DFT results

r²SCAN+rVV10 predicts that Rb3AuSn4 (Pmmn) has a magnetic moment of 0.00 μ_B/atom.